{"compound": "Mn3Sn", "space_group": "P63/mmc", "method": "BLYP", "lattice constant a [Å]": 5.684, "lattice constant c [Å]": 4.418, "experimental value": "a = 5.674, c = 4.537 Å (Ni3Sn (D0_19) type, Sn-saturated at 475-635 C, X-ray diffraction)"}
{"compound": "RhF3 (rhodium(III) fluoride)", "space_group": "R-3c", "system": "oxygen replacing fluorine (OF)", "method": "r2SCAN with HSE06 band edges", "zero phonon line (hole capture at charge -1) [eV]": 2.59, "relaxation energy (hole capture at charge -1) [eV]": 0.13, "emission peak if radiative (hole capture at charge -1) [eV]": 2.46, "emission width at 300 K (hole capture at charge -1) [eV]": 0.19}
{"compound": "Ba3GaO5", "space_group": "I4/mcm", "method": "r2SCAN meta-GGA", "volume [Å³/atom]": 17.2}
{"compound": "LiLaZnAs2", "space_group": "P3m1", "method": "r2SCAN meta-GGA", "volume [Å³/atom]": 22.2}